Simulation summary

| formula | symmetry | case | method | frequency below which phonons contribute 50% of κL in 100 nm grains [cm-1] | frequency below which phonons contribute 90% of κL in 100 nm grains [cm-1] |
|---|---|---|---|---|---|
| CaB2C6 | Fmm2, orthorhombic | temp. 300 K | DFT-r2SCAN | 490 | 829 |
| Sr5Si2N6 | C2/c, monoclinic | temp. 300 K | DFT-r2SCAN | 85 | 380 |
| ScIn3S6 | R3, rhombohedral | temp. 300 K | DFT-r2SCAN | 51 | 126 |
| Ba2CaCuCr2F14 | C2/c, monoclinic | temp. 300 K | r²SCAN+U | 46 | 231 |